Computed values

Cs2SN2 (R-3m)
functional: DFT-PBEsol
softest optical mode frequency at q = 0 (negative if unstable): 62.93 cm^-1

Nb3Al5 (Pmmm, no. 47)
functional: DFT-PBEsol
softest optical mode frequency at q = 0 (negative if unstable): 142.9 cm^-1
electron-phonon coupling strength λ: 0.485
electronic mean free path ℓ at 300 K: 5.807 nm